First-principles data

r²SCAN run on Y2Ni3PdGa4 (P-4m2, No. 115) finished: Y 4d projected DOS at the Fermi level (states/eV per Y atom) = 0.76, Ni 3d projected DOS at the Fermi level (states/eV per Ni atom) = 0.54, Pd 4d projected DOS at the Fermi level (states/eV per Pd atom) = 0.22, Ga 4s projected DOS at the Fermi level (states/eV per Ga atom) = 0.034, Ga 4p projected DOS at the Fermi level (states/eV per Ga atom) = 0.49
PBEsol+D3(BJ) run on LiZnCl3 (Cmc2_1, No. 36), point defect Cu(Zn), 1 in 6 finished: M_tot per cell = 1 μ_B, largest local magnetic moment (spin contribution) = 0.472 μ_B
optB86b-vdW run on Zr2GeAsTe2 (P-4m2) finished: volume per atom = 23.2 Å³ per atom
r2SCANh run on Zn2SnS4 (I-42m, No. 121) finished: static dielectric constant ε0 = 8.3